compound & space group & case & functional & remark & result & experiment \\
\hline
Pd$_6$BBi$_2$ & Fm$\bar{3}$m & - & DFT (r2SCAN) & - & E$_{hull}$ 42 meV/atom; cohesive energy (E$_{coh}$) 4.16 eV atom⁻¹; electronic DOS g(E$_F$) 0.40 per eV per atom; Sommerfeld parameter γ from the bare DOS at E$_F$ 8.55 mJ/(mol K²); mass density 11.9 g/cm³; DFT+SOC formation energy -0.187 eV atom⁻¹ & - \\
YRu2Si2 & Fmmm & - & PBEsol+DMFT & - & Sommerfeld coefficient γ 5.655 mJ/(mol K²) & - \\
NaVSi$_2$O$_6$ pyroxene & - & - & r2SCAN+U & - & phonon entropy S$_{ph}$(50 K) 5 J/(mol K); phonon entropy S$_{ph}$(100 K) 27 J/(mol K); phonon entropy S$_{ph}$(200 K) 88 J/(mol K); phonon entropy S$_{ph}$(298 K) 146 J/(mol K); phonon entropy S$_{ph}$(600 K) 282 J/(mol K); phonon entropy S$_{ph}$(1000 K) 398 J/(mol K) & - \\
Ti$_2$VC$_2$ & C2/m & - & DFT (r2SCAN) & - & E$_{hull}$ 73 meV/atom; cohesive energy (E$_{coh}$) 6.62 eV atom⁻¹; electronic DOS g(E$_F$) 0.37 per eV per atom; Sommerfeld parameter γ from the bare DOS at E$_F$ 4.30 mJ/(mol K²); mass density 4.91 g/cm³ & - \\
MoVC$_2$ & P6$_3$/mmc & - & PBEsol+DMFT & - & Sommerfeld coefficient γ 11.064 mJ/(mol K²) & - \\
amorphous Si56Al22B22 oxynitride with 22% N & - & - & r2SCAN+rVV10 & a learned potential made the glass & S$_{vib}$(300 K) 1.54 k_B per atom; zero point energy E$_{ZP}$ 109 meV/atom & - \\
K2NiF4-type Sr$_2$RuO$_4$ & - & - & PBEsol+DMFT at 600 K, paramagnetic & - & DMFT mass enhancement 2.17; γ$_{DMFT}$ per f.u. 21.0 mJ/(mol K²); DMFT instantaneous local magnetic moment 1.788 μB; long-time μ$_{loc}$ (DMFT) 1.01 μB; DMFT bandgap E$_g$ in the PM phase 0.0 eV & Sommerfeld coefficient = 38.99 mJ/(mol K²) (K2NiF4-type, specific heat) \\
Sr$_3$ZnPdO$_6$ & R$\bar{3}$c & - & DFT (r2SCAN) & - & phonon entropy S$_{ph}$(50 K) 16 J/(mol K); phonon entropy S$_{ph}$(100 K) 69 J/(mol K); phonon entropy S$_{ph}$(200 K) 175 J/(mol K); phonon entropy S$_{ph}$(298 K) 260 J/(mol K); phonon entropy S$_{ph}$(600 K) 432 J/(mol K); phonon entropy S$_{ph}$(1000 K) 569 J/(mol K) & - \\
Ag$_3$CuRu$_2$ & Amm2 & -1.5% biaxial strain in the (001) plane & PBEsol+DMFT & - & Sommerfeld coefficient γ 43.218 mJ/(mol K²) & - \\
Ca$_2$Fe$_2$N$_3$ & C2/m & -2.4% uniaxial strain along [010] & PBEsol+DMFT & - & Sommerfeld coefficient γ 23.989 mJ/(mol K²) & - \\
Tm3Ru & Pnma & - & DFT (r2SCAN) & - & E$_{hull}$ 0.0 meV/atom; electronic DOS g(E$_F$) 0.54 per eV per atom; Sommerfeld parameter γ from the bare DOS at E$_F$ 5.08 mJ/(mol K²); mass density 10.14 g/cm³ & - \\
Sr$_2$Pt$_7$AlP$_3$ & I$\bar{4}$m2 & - & DFT (r2SCAN) & - & E$_{hull}$ 7 meV/atom; cohesive energy (E$_{coh}$) 5.36 eV atom⁻¹; electronic DOS g(E$_F$) 0.33 per eV per atom; Sommerfeld parameter γ from the bare DOS at E$_F$ 10.0 mJ/(mol K²); mass density 12.22 g/cm³; DFT+SOC formation energy -0.936 eV atom⁻¹ & - \\
Nb2RhAu2 & Immm & - & PBEsol+DMFT & - & Sommerfeld coefficient γ 8.630 mJ/(mol K²) & - \\
SrCu$_4$P$_2$ & R$\bar{3}$m & - & DFT (r2SCAN) & - & E$_{hull}$ 12 meV/atom; cohesive energy (E$_{coh}$) 3.91 eV atom⁻¹; electronic DOS g(E$_F$) 0.23 per eV per atom; Sommerfeld parameter γ from the bare DOS at E$_F$ 3.78 mJ/(mol K²); mass density 6.13 g/cm³ & - \\
RuSn$_2$ & I4/mcm & - & DFT (r2SCAN) & - & C$_v$(50 K) 30.6 J/(mol K); C$_v$(100 K) 56.7 J/(mol K); C$_v$(200 K) 69.3 J/(mol K); C$_v$(298 K) 72.3 J/(mol K); C$_v$(600 K) 74.1 J/(mol K); C$_v$(1000 K) 74.7 J/(mol K) & - \\
BaB$_2$S$_4$ & Cc & - & DFT (r2SCAN) & - & C$_v$(50 K) 37.1 J/(mol K); C$_v$(100 K) 71.4 J/(mol K); C$_v$(200 K) 111.3 J/(mol K); C$_v$(298 K) 134.4 J/(mol K); C$_v$(600 K) 161.0 J/(mol K); C$_v$(1000 K) 169.4 J/(mol K) & - \\